First-principles data

Lu2Hf3O9 (lutetium hafnium oxide) (space group Cm, No. 8) was studied in PBE, where its total magnetic moment per formula unit equals 0.00 μB.
Within r²SCAN, the Mn-Ni-Zn compound MnNi3Zn2 (space group P-3m1, No. 164) (remark: another spin order may be lower) is found to have a net magnetic moment of 5.21 μB/formula unit.
Within r2SCAN+U, Sr6Co5O15 (space group C2) is found to have a total spin moment per formula unit of 1.00 μB.
Within PBEsol, FeO (space group Fm-3m) (remark: in its own antiferromagnetic order) is found to have a total spin moment of 0.00 μB/formula unit.
Within r2SCAN+rVV10, MnZn5In11AlSn6Sb24 (space group P1) is found to have a magnetic moment of 0.00 μB/formula unit.
HfSn2S6 (space group P-31m) was studied in r2SCAN+rVV10, where its net moment per formula unit equals 0.00 μB.
FePd3 (space group I4/mmm) was studied in r²SCAN, where its total magnetic moment equals 4.18 μB per formula unit.
Rb2KYF6 (rubidium potassium yttrium fluoride) (space group P2_1/c, No. 14) was studied in r²SCAN, where its total magnetization equals 0.00 μB per formula unit.
Sr2Tl2N (strontium thallium nitride) (space group Pmmn, No. 59) was studied in rev-vdW-DF2, where its total magnetic moment per formula unit equals 0.00 μB.
Within r2SCAN+rVV10, the Ca-Pd-Sn compound CaPdSn (space group Pnma, No. 62) is found to have a net moment per formula unit of 0.00 μB.
Within r²SCAN, N8Si5Sr2 (space group Pmn2_1, No. 31) is found to have a total spin moment of 0.00 μB/formula unit.
the Ba-Mn-Sn compound BaMnSn (space group P4/nmm, No. 129) was studied in M06-SX, where its net magnetic moment equals 0.00 μB per formula unit.